DFT results

Crystal; Space group; System; Functional; Remark; Formation energy per atom [eV atom⁻¹]; experimental value
beta-cuprous iodide; P3̄m1, No. 164; -; r²SCAN+rVV10; -; -0.2; CuI (F-43m): formation enthalpy -68.2 kJ/mol (298 K)
WRbCl₆; C2/c, No. 15; -; r²SCAN; -; -1.4; -
AgPt₂Ca₈; Cm, No. 8; -; r²SCAN; -; -0.5; -
Al₂SiS; I4̄2d, No. 122; -; GGA-PBEsol; -; -0.3; -
lanthanum chromate(V); I4₁/a, No. 88; spins ferromagnetic; vdW-DF-cx; doubtful: it includes the strain energy of another functional's geometry; -2.8; -
MnCr₈; I4/mmm, No. 139; -; r²SCAN; -; 0.0; -
Co₂TiB₄; Immm, No. 71; -; revTPSS; doubtful: it includes the strain energy of another functional's geometry; -0.7; -
GaRh₂Ru₂CoFe₆; P2/m, No. 10; -; r²SCAN; -; -0.2; -
MoHfSe₃Te; P3m1, No. 156; -; HSE; doubtful: it includes the strain energy of another functional's geometry; -0.8; -
Ca3Fe2Cu2As4; Pm; -; r²SCAN; -; -0.7; -
Sc₀.₅Lu₀.₅Ag₄; I4/m, No. 87; random alloy; r²SCAN; -; -0.2; -
CuZrHf₂; P4/mmm, No. 123; -; rSCAN; -; -0.1; -
TaTm₆O₁₂; R3̄, No. 148; -; r²SCAN; -; -3.8; -
Pd₅Pt₂Cr₃; P4/mmm, No. 123; -; PET-OMat-S (machine-learned potential); -; 0.0; -
RhScH₆; R3̄m, No. 166; -; GGA-PBEsol; -; -0.3; -
TiTa₂B₆; P6/mmm, No. 191; -; SCAN; -; -0.8; -
AuInSb2; Pmm2; -; HSE; doubtful: it relaxed to a cell whose proportions differ from the given one's by over 8%; 0.1; -
AlKCs₂Sb₂; Ibam, No. 72; -; r²SCAN+rVV10; -; -0.6; -
Nb₃Ga₂S₆; R32, No. 155; -; r²SCAN+rVV10; -; -1.1; -
CaN2F2; C2/m; -; r²SCAN+rVV10; -; -2.5; -
tetragonal sodium thiophosphate; -; -; HSE; -; -1.0; -
Mn2PbAs2; I4/mmm; -; r²SCAN; -; -0.3; -
Hf2Fe2Zn; Immm; -; GGA-PBEsol; -; -0.3; -
IrTaCa; P4/nmm, No. 129; -; LDA; -; -0.4; -
Mg3CdS4; Pm-3m; -; r²SCAN+rVV10; -; -1.4; -
Sn₂CuAgS₄; Fmm2, No. 42; -; r²SCAN; -; -0.3; -
NbKRbCl₆; P3̄1c, No. 163; -; r²SCAN+rVV10; -; -1.9; -
TaCs₃F₈; P6₃mc, No. 186; -; r²SCAN; -; -3.4; -
Zn₇S₂Se₃Te₂; R3m, No. 160; -; HSE; -; -0.8; -
La4Rh2Cu; Cm; -; r²SCAN; -; -0.5; -
GaSr₂Si; Amm2, No. 38; -; r²SCAN; -; -0.5; -
Zn₃Ba₄Ge; Pmm2, No. 25; -; r²SCAN; -; -0.3; -